DFT results

We ran r²SCAN on YIn(PO₄)₂ (I-4m2) (for T = 600 K) and found that its phonon thermal conductivity in the a direction inside one 100 nm grain is 2.8 W/mK, its intragranular κ_lat along the b axis (grain size 100 nm) is 2.8 W/mK and its κL ∥ c (within one 100 nm grain) is 3.7 W/mK. We ran r²SCAN on ZnCrTiS4 (Imma) (at 300 K) and found that its phonon thermal conductivity in the a direction inside one 100 nm grain is 4.9 W/mK, its intragranular κ_lat along the b axis (grain size 100 nm) is 5.5 W/mK and its κL ∥ c (within one 100 nm grain) is 4.8 W/mK. When FeSO4 (Pnma) (at 300 K) is calculated with r2SCAN+U, the phonon thermal conductivity in the a direction inside one 100 nm grain is 2.3 W/mK, the intragranular κ_lat along the b axis (grain size 100 nm) is 2.0 W/mK and the κL ∥ c (within one 100 nm grain) is 1.9 W/mK. We ran r2SCAN+rVV10 on MgGaAlTe₃Se (P1) (for T = 600 K) and found that its phonon thermal conductivity in the a direction inside one 100 nm grain is 1.5 W/mK, its intragranular κ_lat along the b axis (grain size 100 nm) is 1.5 W/mK and its κL ∥ c (within one 100 nm grain) is 1.9 W/mK. When BaZn₂Si₂O₇ (Cmcm) (for T = 300 K) is calculated with r²SCAN, the phonon thermal conductivity in the a direction inside one 100 nm grain is 2.4 W/mK, the intragranular κ_lat along the b axis (grain size 100 nm) is 1.5 W/mK and the κL ∥ c (within one 100 nm grain) is 2.2 W/mK. We ran r²SCAN on SrPtWO₆ (P312) (for T = 600 K) and found that its phonon thermal conductivity in the a direction inside one 100 nm grain is 2.4 W/mK, its intragranular κ_lat along the b axis (grain size 100 nm) is 2.4 W/mK and its κL ∥ c (within one 100 nm grain) is 1.3 W/mK. We ran r²SCAN on SrHgO₂ (R-3m) (for T = 600 K) and found that its phonon thermal conductivity in the a direction inside one 100 nm grain is 3.0 W/mK, its intragranular κ_lat along the b axis (grain size 100 nm) is 3.0 W/mK and its κL ∥ c (within one 100 nm grain) is 5.2 W/mK. We ran r2SCAN+U on Sr3YCoO6 (R-3c) (at 300 K) and found that its phonon thermal conductivity in the a direction inside one 100 nm grain is 4.2 W/mK, its intragranular κ_lat along the b axis (grain size 100 nm) is 4.2 W/mK and its κL ∥ c (within one 100 nm grain) is 6.8 W/mK.